Computed values

Calculations on AgRuF7 (P21/c, No. 14) with r²SCAN yield a hole mass along the b-axis of 0.85 m0 and a mh* (∥ c) of 11 m0.

With HSEsol, we obtain for MnRu5Ga4 (P4/mmm, No. 123) (with the lattice vectors of MnCo5Ga4) a magnetic moment of 0.20 Bohr magnetons per atom.

Calculations on Rb3BiNp2Se6 (C2/m, No. 12) with r²SCAN+rVV10 yield a size of the spin moment per neptunium atom with spin-orbit interaction included of 3.62 Bohr magnetons and a net spin magnetisation including spin-orbit coupling of 7.75 μB per formula unit.

Calculations on CaAu2Sn (Fm-3m, No. 225) with r²SCAN yield an imaginary part of the interband dielectric function at 0.5 eV of 33, an imaginary part of the interband dielectric function at 0.75 eV of 71, an imaginary part of the interband dielectric function at 1 eV of 50, an imaginary part of the interband dielectric function at 1.25 eV of 61, an imaginary part of the interband dielectric function at 1.5 eV of 32 and an imaginary part of the interband dielectric function at 2 eV of 8.3.

With HSE06, we obtain for tin(IV) oxide (SnO2) (Pbca, No. 61) (+1% isotropic strain within the (001) plane) a calculated bandgap of 2.43 eV. Experimentally, SnO2 (P42/mnm) has a band gap of 3.7 eV (n-type).

With r²SCAN+U+rVV10, we obtain for HgCrSbCl6 (P312, No. 149) a size of the spin moment per chromium atom with spin-orbit interaction included of 2.74 Bohr magnetons.

Calculations on an ultrathin sheet of 12H-cadmium diiodide (P-3m1, No. 164) (1-layer) with r²SCAN+D3(BJ) yield an energy of cleavage of 0.19 J/m².

Calculations on Ba2CaO2I2 (I4/mmm, No. 139) with r²SCAN+rVV10 yield an electron mass m* in the basal (ab) plane of 0.74 m0 and an electron effective mass me* along the c direction of 0.39 m0.

With r²SCAN, we obtain for Sr2Mo2O5 (Cmmm, No. 65) a calculated density of 6.28 g/cm3, an energy relative to the most stable decomposition products of 177 meV atom⁻¹, an atomization energy per atom of 5.59 eV/atom and a Fermi-level density of states of 0.20 per eV per atom.

With PET-OMat-S (machine-learned potential), we obtain for Mg2Ge3 (Pnnm, No. 58) a lowest zone-center optical phonon frequency (negative if imaginary) of -74.11 cm⁻¹.

Calculations on Na2SrMnCl6 (R3, No. 146) with r²SCAN+U+rVV10 yield a Mn magnetic moment of 4.51 Bohr magnetons.

With PBEsol, we obtain for the (010) surface of Pd4Au7 (P-1) (9.7 Å film) a DOS within ~0.2 eV of EF of 0.422 states/eV per atom.

With r²SCAN, we obtain for Ti6ZnAl5 (Cmmm, No. 65) a worst-axis resistivity scaling figure of merit ρ0 × λ of 26.7 ×10⁻¹⁶ Ω m².

With r²SCAN, we obtain for La2Co2Zn (C2/c, No. 15) an E_form of -0.04 eV/atom.

With r²SCAN, we obtain for Na2Cu(SO4)2·2H2O (P21/c) an electron effective mass of 38.00 m0.

With r²SCAN+rVV10, we obtain for cubic Pd(100) deposited on tetragonal Cr5B3(001) a work of interfacial separation of 5.52 J/m², a shortest film–substrate distance of 2.47 Å and a CPD of 0.796 eV.

With PBEsol, we obtain for Pb3P4 (P-43m, No. 215) a lowest zone-center optical phonon frequency (negative if imaginary) of 50.06 cm⁻¹.

Calculations on VCoGa2 (P4/mmm, No. 123) with r²SCAN yield a worst-axis resistivity scaling figure of merit ρ0 × λ of 16.5 ×10⁻¹⁶ Ω m².

With r²SCAN, we obtain for MgFeRhPd (F-43m) an imaginary part of the interband dielectric function at 0.5 eV of 32, an imaginary part of the interband dielectric function at 0.75 eV of 32, an imaginary part of the interband dielectric function at 1 eV of 28, an imaginary part of the interband dielectric function at 1.25 eV of 28, an imaginary part of the interband dielectric function at 1.5 eV of 25 and an imaginary part of the interband dielectric function at 2 eV of 21.

Calculations on Sr6N3HCl2 (P-3m1, No. 164) with r²SCAN yield an electron mass m* in the basal (ab) plane of 0.70 m0 and an electron effective mass me* along the c direction of 1.3 m0.

With r²SCAN + SOC, we obtain for p-type conduction in Ag3CuIn4Te8 (P-4, No. 81) (remark: The undoped crystal's own electrons and holes change the coefficient by 10 μV/K or more up to 10¹⁸ per cm³ at 600 K and up to 10¹⁹ at 900 K, and the second set's often at heavier doping and lower temperature too. Those values, of which some even have their sign reversed, hang on the gap, and on giving electrons and holes the same relaxation time. r2SCAN usually makes a gap too narrow. HSE06 gives these bands a gap of 0.77 eV) a S at carrier concentration 1e+18 cm⁻³ and T = 600 K of 256 uV/K, a S at carrier concentration 1e+19 cm⁻³ and T = 600 K of 350 uV/K, a S at carrier concentration 1e+20 cm⁻³ and T = 600 K of 171 uV/K and a S at carrier concentration 1e+21 cm⁻³ and T = 600 K of 59 uV/K.

With AM05, we obtain for Ba2Au6AlTl5 (Pm, No. 6) (remark: doubtful: it includes the strain energy of another functional's geometry) an E_form of -0.30 eV/atom.

Calculations on ferroelectric lithium metaniobate (R3c, No. 161) ((11-20) biaxial strain, ε∥ = +1%, ε⊥ = 0) with PBEsol yield an E_strain of 1.814 meV atom⁻¹ and an average in-plane normal stress (+ tensile, − compressive) of 2.691 GPa.

Calculations on CaAg2Sn2 (C2/m, No. 12) with r²SCAN yield an imaginary part of the interband dielectric function at 3 eV of 10 and an imaginary part of the interband dielectric function at 5 eV of 5.7.